Within GGA-PBEsol, Mg3ZnS2Te2 in Pmm2 is found to have a B_0 of 49 GPa.